First-principles data

[r2SCAN] tetragonal MgCdSi2Sb4 (#82) (remark: no self-trapped carrier was found): self-trapping energy of the hole polaron = 0.00 eV
[r2SCAN+rVV10] cristobalite-type BPO4 (#82): self-trapping energy of the hole polaron = 0.98 eV, self-trapped hole level depth = 2.50 eV
[r2SCAN+rVV10] monoclinic K(H2S)(SeH) (#8): self-trapping energy of the hole polaron = 0.71 eV, self-trapped hole level depth = 2.21 eV